Simulation summary

| Formula | Symmetry | Case | Theory | Remark | Result |
|---|---|---|---|---|---|
| RbNaBi2O4 | C2 | - | DFT-r2SCAN | - | valence-band separation E_v1 − E_v2 0.61 eV |
| ZnAuSrBa | Amm2 | - | DFT-r2SCAN | - | E_f -0.49 eV per atom |
| SrMgPd | P-62m | - | DFT-r2SCAN | - | wavelength of the dip in R(λ) 400 nm; reflectivity at the dip wavelength 42 % |
| Zn₂Pd₉Mo | P4/mmm | - | DFT-r2SCAN | - | Mo 4d projected DOS at the Fermi level (states/eV per Mo atom) 1.10; Pd 4d projected DOS at the Fermi level (states/eV per Pd atom) 0.64; Zn 3d projected DOS at the Fermi level (states/eV per Zn atom) 0.010 |
| SnRhF₆ | P-1 | - | DFT-r2SCAN | - | Rh-site μ_spin magnitude (incl. SOC) 0.71 μ_B; total spin moment (SOC included) 1.01 μB per formula unit |
| C17H17NO5 | P-1 | - | r²SCAN+rVV10 | - | principal component of the electric field gradient at the nitrogen site -4.51 ×10²¹ V/m²; η_Q(N) 0.11; absolute value of eQV_zz/h at the nitrogen nucleus 2.23 MHz; highest pure quadrupole resonance frequency of nitrogen 1.73 MHz |
| Ga₄NdNaSe₈ | Fddd | - | r²SCAN+rVV10 | - | effective mass of electrons 0.61 m_0 |
| SnWTa₁₄ | Cmmm | - | DFT-r2SCAN | - | width of the energy range where the principal components of Re ε differ in sign 0.00 eV; mean imaginary dielectric constant ε₂ due to interband transitions at wavelengths of 800 to 2500 nm 44 |
| WC-type niobium mononitride | - | dilute solid solution of selenium | DFT-r2SCAN | it replaces N | ΔH_soln (at solute saturation) 3.90 eV; relaxation volume ΔV_rel 13.9 Å³ per solute atom |
| SiOF₂ | Pnna | - | r²SCAN+rVV10 | - | average Bader volume of Si 2.7 Å^3; average Bader volume of O 18.8 Å^3; average Bader volume of F 17.4 Å^3 |
| MgSb₄Se₇ | C2/m | - | HSE06 with spin–orbit coupling | - | intrinsic thermopower along the third most conductive direction at 900 K 22 μV/K |
| La2MgO4 | Cmce | electrons | HSE06 with spin–orbit coupling | - | Seebeck coefficient α for a doping density of 1e+18/cm³ at 600 K -570 μV/K; Seebeck coefficient α for a doping density of 1e+19/cm³ at 600 K -373 μV/K; Seebeck coefficient α for a doping density of 1e+20/cm³ at 600 K -184 μV/K; Seebeck coefficient α for a doping density of 1e+21/cm³ at 600 K -48 μV/K |